cubic GaCo₃ in Fm3̄m
functional: DFT-r2SCAN
mass density: 8.96 g/cc
cohesive energy of the solid: 4.34 eV/atom
total density of states (TDOS) at E_F: 0.76 per eV per atom

MgNi3O4 in I4/mmm, (100) surface
functional: r2SCAN+U
valence band maximum below the vacuum level: 5.13 eV

monoclinic BaAsSe₃ in P2₁/c, Hᵢ, in the growth that favours it most
functional: r2SCAN+rVV10 with HSE06 band edges
defect formation energy at the valence band maximum (q = +1): 0.17 eV
defect formation energy at the valence band maximum (q = 0): 1.65 eV
defect formation energy at the valence band maximum (q = -1): 2.91 eV

CaAgGa3 in I4mm
functional: DFT-r2SCAN
volume: 19.9 Å3/atom